We ran HSE06 on Bi4Ni4Ti3 (space group I-42m) and found that its calculated minimum vertical gap between the valence and conduction bands is 1.14 eV and its calculated electronic band gap Eg with SOC included is 0.57 eV.

When Na2HoMoO8P (space group Ibca) is calculated with HSE06 (remark: 4f levels left out), the calculated minimum vertical gap between the valence and conduction bands is 5.75 eV.

When Al2RhO5 (space group C2/c) is calculated with r2SCAN, the calculated minimum vertical gap between the valence and conduction bands is 0.12 eV.

We ran r2SCAN on Ag2SiAs2 (space group I-42d) and found that its calculated minimum vertical gap between the valence and conduction bands is 0.37 eV.

When Mg2BiNa3O6 (space group C2/m) is calculated with HSE06, the calculated minimum vertical gap between the valence and conduction bands is 3.77 eV, the calculated electronic band gap Eg with SOC included is 3.59 eV and the calculated smallest direct gap including spin–orbit coupling (SOC) is 3.77 eV.

We ran HSE06+D3 on Tl2Te (space group P-3m1) and found that its calculated minimum vertical gap between the valence and conduction bands is 0.96 eV, its calculated electronic band gap Eg with SOC included is 0.00 eV, its ρ_calc is 8.94 g/cm³ and its energy relative to competing phases is 9 meV atom⁻¹.

When Fe4Zn3Bi6O24 (space group P-1) is calculated with HSE06, the calculated minimum vertical gap between the valence and conduction bands is 1.07 eV and the calculated electronic band gap Eg with SOC included is 1.03 eV.

We ran r2SCAN+U+rVV10 on MnPbSr2Cl8 (space group P2/m) and found that its calculated minimum vertical gap between the valence and conduction bands is 4.25 eV and its calculated electronic band gap Eg with SOC included is 3.65 eV.

When ZrSnSeS3 (space group Pmn21) is calculated with HSE06, the calculated minimum vertical gap between the valence and conduction bands is 1.32 eV, the calculated electronic band gap Eg with SOC included is 0.73 eV and the calculated smallest direct gap including spin–orbit coupling (SOC) is 1.28 eV.

We ran HSE06 on HgCu2GeTeSe3 (space group Cm) and found that its calculated minimum vertical gap between the valence and conduction bands is 0.43 eV and its calculated electronic band gap Eg with SOC included is 0.31 eV.

We ran HSE06 on Sn3KCl7 (space group C2/m) and found that its calculated minimum vertical gap between the valence and conduction bands is 3.48 eV, its calculated electronic band gap Eg with SOC included is 3.08 eV and its calculated smallest direct gap including spin–orbit coupling (SOC) is 3.43 eV.

When VK2H2F8 (space group P21/c) is calculated with r2SCAN+U, the calculated minimum vertical gap between the valence and conduction bands is 1.54 eV.

We ran HSE06 on Hg2PCl2 (space group C2/m) and found that its calculated minimum vertical gap between the valence and conduction bands is 3.22 eV, its calculated electronic band gap Eg with SOC included is 2.53 eV and its calculated smallest direct gap including spin–orbit coupling (SOC) is 3.20 eV.

We ran HSE06 on ZrAg3Y3Se8 (space group R-3m) and found that its calculated minimum vertical gap between the valence and conduction bands is 1.98 eV and its calculated electronic band gap Eg with SOC included is 1.80 eV.

We ran r2SCAN on Pb(N3)Br (space group Pnma) and found that its calculated minimum vertical gap between the valence and conduction bands is 3.25 eV and its calculated electronic band gap Eg with SOC included is 2.46 eV.

When Cd3SiO5 (space group P4/nmm) is calculated with HSE06, the calculated minimum vertical gap between the valence and conduction bands is 2.52 eV and the calculated electronic band gap Eg with SOC included is 2.51 eV.

When Y7ScO12 (space group C2/c) is calculated with HSE06, the calculated minimum vertical gap between the valence and conduction bands is 5.54 eV and the calculated electronic band gap Eg with SOC included is 5.54 eV.

When PaSrRb2Se4 (space group P2/m) is calculated with HSE06, the calculated minimum vertical gap between the valence and conduction bands is 2.30 eV.

When PuKCs2I6 (space group Fm-3m) is calculated with HSE06, the calculated minimum vertical gap between the valence and conduction bands is 3.12 eV.

When Cd3O2 (space group Cc) is calculated with HSE06, the calculated minimum vertical gap between the valence and conduction bands is 1.62 eV and the calculated electronic band gap Eg with SOC included is 1.33 eV.

When Li2RbTeI (space group I4mm) is calculated with HSE06, the calculated minimum vertical gap between the valence and conduction bands is 3.63 eV, the calculated electronic band gap Eg with SOC included is 3.35 eV and the calculated smallest direct gap including spin–orbit coupling (SOC) is 3.37 eV.

We ran HSE06 on SrS3O9 (space group C2) and found that its calculated minimum vertical gap between the valence and conduction bands is 4.33 eV, its ρ_calc is 2.33 g/cm³ and its energy relative to competing phases is 4 meV atom⁻¹.

When Ra2NO6H3 (space group P-62m) is calculated with HSE06, the calculated minimum vertical gap between the valence and conduction bands is 4.32 eV, the calculated electronic band gap Eg with SOC included is 4.15 eV and the calculated smallest direct gap including spin–orbit coupling (SOC) is 4.15 eV.

We ran HSE06 on TiMgCu2O4 (space group Pmn21) and found that its calculated minimum vertical gap between the valence and conduction bands is 2.50 eV.